First-principles data

DFT (r2SCAN) run on BaGa2Sn3 (P6/mmm) finished: cell volume (6 atoms) = 169.4 Å³
SevenNet-l3i5 (machine-learned potential) run on silver yttrium indium iodide (AgYIn2I6) (R3, rhombohedral) finished: unit cell volume (hexagonal axes) = 1335 Å³, number of atoms in the cell = 30
DFT (r2SCAN) run on Ga4AlN2Sb3 (R3m, rhombohedral) finished: unit cell volume (hexagonal axes) = 642.2 Å³, number of formula units Z = 3
hybrid DFT (HSE06) run on CdSb-type zinc monoantimonide finished: cell volume = 394.7 Å³, number of atoms in the cell = 16